First-principles data

According to r²SCAN, GeSiHI in P3m1 has a total magnetic moment per atom of 0.00 μB per atom.
According to r²SCAN, Cu3Ca2Ba2Tl2O10 (Tl-2223) has a total magnetic moment per atom of 0.00 μB per atom.
According to r²SCAN, MgY2SiO6 in P21/c has a total magnetic moment per atom of 0.00 μB per atom.
According to r²SCAN, RhMnCs2H6 in C2/m has a total magnetic moment per atom of 0.40 μB per atom.
At the r2SCAN+rVV10 level, antifluorite copper(I) telluride shows a total magnetic moment per atom of 0.00 μB per atom.
At the r²SCAN level, RbIn(OH)4 in C2 shows a total magnetic moment per atom of 0.00 μB per atom.
According to r2SCANh, Cs2PoBr6 in Fm-3m has a total magnetic moment per atom of 0.00 μB per atom.
At the r²SCAN level, Rh2Ba3O7 in I4/mmm (remark: the magnetic order is undecided) shows a total magnetic moment per atom of 0.00 μB per atom.
According to r²SCAN, BePtIrTc in P4mm has a total magnetic moment per atom of 0.00 μB per atom.
At the r²SCAN level, In5CoDy in P4/mmm (remark: 4f moments left out) shows a total magnetic moment per atom of 0.00 μB per atom.
According to r2SCAN+rVV10, Ca2SeCl2 in P-3m1 has a total magnetic moment per atom of 0.00 μB per atom.
At the r²SCAN level, KCsP3 in Fmmm shows a total magnetic moment per atom of 0.00 μB per atom.
At the r²SCAN level, VTcB2 in Imma shows a total magnetic moment per atom of 0.00 μB per atom.
At the GGA-PBE level, Au4Cu2K in P4/mmm shows a total magnetic moment per atom of 0.00 μB per atom.
At the r²SCAN level, AuPdSb4 in Amm2 shows a total magnetic moment per atom of 0.00 μB per atom.
At the r2SCAN+U level, NaCr2F6 in P-1 (remark: the magnetic order is undecided) shows a total magnetic moment per atom of 0.78 μB per atom.